First-principles data

| Formula | Space group | Method | Remark | Result | measured |
|---|---|---|---|---|---|
| potassium aluminum oxide K3AlO3 | C2/m | r2SCAN | - | volumetric mass density 2.66 g cm⁻³; energy relative to competing phases -20 meV atom⁻¹; cohesive energy 4.27 eV atom⁻¹ | - |
| amorphous Ge17Sb5Te61.6Se16.4 | - | a learned potential | - | specific mass 5.243 g cm⁻³; total atomic number density 28.702 atoms/nm³; average coordination number Z 2.557 | - |
| Sn2Te5 | C2/m | r2SCAN+rVV10 | - | volumetric mass density 5.93 g cm⁻³; energy relative to competing phases 74 meV atom⁻¹; cohesive energy 2.87 eV atom⁻¹ | - |
| SrBiO2I | Cmcm | r2SCAN | - | volumetric mass density 6.48 g cm⁻³; energy relative to competing phases -95 meV atom⁻¹; cohesive energy 4.20 eV atom⁻¹ | - |
| Ba8Ga8O19 | C2/m | r2SCAN | - | volumetric mass density 6.25 g cm⁻³; energy relative to competing phases 113 meV atom⁻¹; cohesive energy 5.07 eV atom⁻¹ | - |
| melt-quenched amorphous (ZrO2)0.67(TiO2)0.231(Y2O3)0.099 | - | r2SCAN+rVV10 | a learned potential made the glass | gravimetric density 5.131 g cm⁻³; Young's modulus 129.060 GPa; average number of nearest neighbors per cation 6.338; average bond length 2.131 angstrom; energy of formation -3.631 eV atom⁻¹ | - |
| potassium pentavanadate (K3V5O14) | P-1 | r2SCAN+rVV10 | - | volumetric mass density 2.90 g cm⁻³; energy relative to competing phases 44 meV atom⁻¹; cohesive energy 5.59 eV atom⁻¹ | - |
| amorphous La62Al38 oxynitride with 14% N | - | r2SCAN+rVV10 | a learned potential made the glass | gravimetric density 5.371 g cm⁻³; Young's modulus 91.161 GPa; average number of nearest neighbors per cation 5.566; average bond length 2.300 angstrom; energy of formation -3.225 eV atom⁻¹ | - |
| intermetallic ScTiGaAl5 | P4/mmm | r2SCAN | - | volumetric mass density 3.82 g cm⁻³; energy relative to competing phases 13 meV atom⁻¹; cohesive energy 4.14 eV atom⁻¹; density of states at the Fermi level 0.35 per eV per atom | - |
| yttrium aluminum carbide YAl3C3 | P63/mmc | r2SCAN+rVV10 | - | volumetric mass density 3.92 g cm⁻³; energy relative to competing phases -81 meV atom⁻¹; cohesive energy 5.98 eV atom⁻¹ | - |
| rutile-type zirconia | - | HSE06 | - | volumetric mass density 5.340 g cm⁻³; average distance from each atom to its closest neighbor 2.101 angstrom; unit-cell parameter a 4.857 angstrom; unit cell dimension c 3.249 angstrom; shortest Zr nearest-neighbor distance 2.101 angstrom | ZrO2 (phase not stated): density = 6.1 g/cm³ (ceramic, approximate value) |
| amorphous Ni80Si20 | - | r2SCAN | a learned potential made the glass | gravimetric density 8.112 g cm⁻³; average atomic coordination 12.152; average bond length 2.465 angstrom; energy of formation -0.230 eV atom⁻¹ | - |
| amorphous Ta56Pb29Ti8Ge7 oxide | - | r2SCAN+rVV10 | a learned potential made the glass | specific mass 7.40 g cm⁻³ | - |
| Ni2RhIn | F-43m | r2SCAN | - | volumetric mass density 10.12 g cm⁻³; energy relative to competing phases 194 meV atom⁻¹; cohesive energy 4.35 eV atom⁻¹; density of states at the Fermi level 0.76 per eV per atom | - |
| potassium sodium niobium oxide KNaNb2O4 | P-3m1 | r2SCAN+rVV10 | - | volumetric mass density 5.57 g cm⁻³; energy relative to competing phases 2 meV atom⁻¹; cohesive energy 5.82 eV atom⁻¹ | - |
| Y4MnFe3O12 | P21/c | r2SCAN | - | volumetric mass density 5.70 g cm⁻³; energy relative to competing phases 3 meV atom⁻¹ | - |
| a-Co60Fe29P11 | - | r2SCAN | a learned potential made the glass | specific mass 8.06 g cm⁻³ | - |
| copper cobalt manganese selenide CuCoMnSe3 | P21/m | r2SCAN+rVV10 | - | volumetric mass density 5.76 g cm⁻³ | - |
| amorphous Hf54Al46 oxide | - | r2SCAN+rVV10 | a learned potential made the glass | specific mass 7.00 g cm⁻³ | - |
| indium hafnium nitride InHf3N2 | P63/mmc | r2SCAN | - | volumetric mass density 12.56 g cm⁻³; energy relative to competing phases 27 meV atom⁻¹; cohesive energy 6.60 eV atom⁻¹; density of states at the Fermi level 0.39 per eV per atom | - |
| Ni4PdZn5 | P4/mmm | r2SCAN | elastically unstable | volumetric mass density 9.22 g cm⁻³ | - |
| an amorphous solid of 22.0% Ga, 24.0% Sn, 54.0% Te by atoms | - | r2SCAN+rVV10 | a learned potential made the glass | specific mass 5.66 g cm⁻³ | - |
| NiGaO3 | P-1 | r2SCAN+U | - | volumetric mass density 5.73 g cm⁻³; energy relative to competing phases 90 meV atom⁻¹ | - |
| sodium lanthanum titanium oxide NaLaTiO4 | P4/nmm | r2SCAN | - | volumetric mass density 4.91 g cm⁻³; energy relative to competing phases 2 meV atom⁻¹; cohesive energy 6.25 eV atom⁻¹ | - |